Calculated properties

Ti9W4Co [P63/mmc, No. 194] was studied in r2SCAN meta-GGA, where its formation energy equals -0.02 eV atom⁻¹. MgAl2B28 [Cm, No. 8] was studied in r2SCAN meta-GGA, where its second-order elastic constant C11 equals 528 GPa, its second-order elastic constant C12 equals 37.5 GPa, its second-order elastic constant C13 equals 59.6 GPa, its second-order elastic constant C22 equals 451 GPa, its second-order elastic constant C23 equals 19.3 GPa and its second-order elastic constant C33 equals 495 GPa. Mn2Rh [Cmcm, No. 63] was studied in r2SCAN meta-GGA, where its real part of the dielectric function at 633 nm equals 3.9 and its Im(ε) at 633 nm equals 37. Gd5Y3O12 [I212121] was studied in r2SCAN meta-GGA, where its average on-site force constant of Gd equals 244 N/m, its average on-site force constant of Y equals 228 N/m and its average on-site force constant of O equals 154 N/m. Mn2CuSb3 [P-4m2] was studied in r2SCAN meta-GGA, where its unscreened free-electron (Drude) plasma energy equals 4.87 eV, its minimum unscreened plasma energy over polarizations equals 3.67 eV, its energy of the lowest-lying plasmon equals 16.36 eV, its plasmonic quality factor −ε1/ε2 at 633 nm equals 0.33, its solar absorptivity of the opaque material equals 36 % and its visible light transmission (VLT) through a 10 nm film equals 22 %. A random solid solution of ZnSnAs0.75Sb1.25 [I-42d, No. 122] was studied in HSE06 hybrid DFT, where its calculated band gap including spin-orbit coupling equals 0.17 eV and its calculated bowing parameter b of the energy gap equals 1.32 eV. V2CAs [P63/mmc] was studied in r2SCAN meta-GGA, where its formation energy equals -0.62 eV atom⁻¹. Within r²SCAN+U, FeTaNbO6 [P42nm, No. 102] is found to have a magnitude of the Fe spin magnetic moment with spin-orbit coupling of 3.49 Bohr magnetons. Within r2SCAN meta-GGA, VRh2Pt [Amm2, No. 38] is found to have a mean Bader effective charge QB of V of 1.34 e, a mean Bader effective charge QB of Rh of -0.33 e and a mean Bader effective charge QB of Pt of -0.68 e. YBrCl2 [C2/m] was studied in r²SCAN+rVV10, where its average volume per atom equals 31.4 Å3/atom. Within DFT-LDA, L12 Ni3Si is found to have a density of states N(E) averaged over approximately EF ± 0.4 eV of 0.632 states/eV per atom. C24H22Br6N4O2Pt [P-1, No. 2] was studied in r²SCAN+rVV10, where its ΔE_hull equals 202 meV atom⁻¹, its cohesive energy (E_coh) equals 4.87 eV atom⁻¹, its mass density equals 2.64 g/cm3 and its energy of formation including the spin-orbit interaction equals -0.183 eV atom⁻¹. Within r²SCAN with HSE06 band edges, the CoSi2/Si (111) interface, with B segregated at the interface (remark: this method failed its lab check) is found to have a Schottky barrier height for electrons of 0.98 eV and a Schottky barrier height for holes of 0.14 eV. Within r2SCAN meta-GGA, the (001) surface of ZrCr2 [I41/amd] (ending in half a plane of Cr over Zr) is found to have a vertical relaxation of surface chromium (negative towards the centre of the slab) of -0.12 Å. Within r2SCAN meta-GGA, Ca2Ni2Rh3B4 [Fmmm, No. 69] (remark: metallic, and in good metals electrons carry most of the heat) is found to have a κe (Wiedemann–Franz, 300 K) of 33 W/(m K), a bulk/shear modulus ratio of 2.74, a vl of 6.28 km/s, a speed of sound (transverse waves) of 3.11 km/s, a vm of 3.49 km/s, a θ_Debye of 442 K and a minimal lattice thermal conductivity (k_min) of 1.3 W/(m K). Na2Cr2VSe6 [C2/m, No. 12] was studied in r2SCAN meta-GGA, where its shortest Cr–Se distance equals 2.54 Å, its shortest V–Se distance equals 2.54 Å and its shortest Na–Se distance equals 2.96 Å. Within r²SCAN+rVV10, Rb3LiCu2Br8 [P-3m1, No. 164] is found to have a formation energy of -1.23 eV atom⁻¹. Pd(001) on O-ended PtCoO2(01−11) (delafossite structure) was studied in r²SCAN+rVV10, where its reversible work per unit area to separate the interface into two free surfaces equals 2.22 J/m², its Wad (capped at 2γ_metal) equals 2.22 J/m², its contact angle θ equals 87 degrees and its interface spacing equals 1.41 Å. a vertical GeH/SiH heterostructure of monolayers was studied in r²SCAN+rVV10, where its adhesion energy equals 5.35 meV/Å^2, its interlayer separation equals 1.964 Å and its interface dipole Δ equals 0.025 eV. Sc2NiPtCu2Sn2 [P-4m2, No. 115] was studied in r2SCAN meta-GGA (remark: doubtful: the cell and its end members may not have kept one structure), where its ScPtCuSn–ScNiCuSn mixing energy (F-43m endmembers as reference) equals 1.620 meV atom⁻¹. Within r2SCAN meta-GGA, the Tm/InGaP2 (110) interface is found to have an interfacial energy of -3.70 J/m². Ca2LaZn2Si2 [R-3m, No. 166] was studied in r²SCAN+rVV10, where its Vzz(Ca) equals -0.17 ×10²¹ V/m², its EFG asymmetry (Ca) equals 0.00, its magnitude of the Ca quadrupole coupling constant equals 0.166 MHz, its highest Ca NQR frequency equals 0.036 MHz, its Vzz(La) equals 2.46 ×10²¹ V/m² and its EFG asymmetry (La) equals 0.00. Within r2SCAN meta-GGA, Ba2RhZn4 [I4/mmm, No. 139] is found to have a formation energy of -0.25 eV atom⁻¹. Within r²SCAN+rVV10 with HSE06 band edges, substitutional nitrogen on the tellurium site (NTe) in CuHg2AlTe4 [Pmn21, No. 31] (Wyckoff 2a (0, 0.14, 0.65), at the chemical potential limit that most favors the defect) is found to have a formation energy (charge 0, Fermi level at VBM) of 4.13 eV and a formation energy (charge -1, Fermi level at VBM) of 4.17 eV. MgAu2O4 [P21/c, No. 14] was studied in r2SCAN meta-GGA, where its G equals 44 GPa and its E-modulus equals 114 GPa. The (100) face of Pt5Al [C2/m, No. 12] (d_slab = 5.7 Å) was studied in HSE06 hybrid DFT, where its density of states N(E) averaged over approximately EF ± 0.2 eV equals 0.474 states/eV per atom. Within r2SCAN meta-GGA, URu2Zn [P4/mmm, No. 123] is found to have a number of electrons in occupied 6d states per U atom of 3.3, a band center ε_6d − EF of occupied U states of -3.60 eV, a number of electrons in occupied 5f states per U atom of 2.9, a band center ε_5f − EF of occupied U states of -1.82 eV, a number of electrons in occupied 4d states per Ru atom of 7.3 and a band center ε_4d − EF of occupied Ru states of -2.75 eV. Rb2CdPb [Cmcm, No. 63] was studied in EV93, where its electron effective mass equals 0.22 m0. Within r²SCAN+D3(BJ), the (101) face of NbRh [P4/mmm, No. 123] (d_slab = 11.4 Å) (remark: doubtful: the cells may differ in a second way, such as a distortion that only some of them made, so their differences needn't come from the stated change) is found to have a surface energy γ of 2.76 J/m². Within r2SCAN meta-GGA, Pr2MoB2O9 [P-1] is found to have an incompressibility of 88 GPa. Within r2SCAN meta-GGA, Fe4Ir5Ga [P4/mmm, No. 123] is found to have a product of resistivity and electron mean free path along the least favourable axis of 158 ×10⁻¹⁶ Ω m². CuTiPS5 [P-1, No. 2] was studied in r²SCAN+rVV10, where its G equals 14.0 GPa, its E-modulus equals 35.5 GPa, its transverse contraction ratio equals 0.27, its mass density equals 3.02 g/cm3, its bulk modulus equals 22.0 GPa and its universal anisotropy equals 4.5.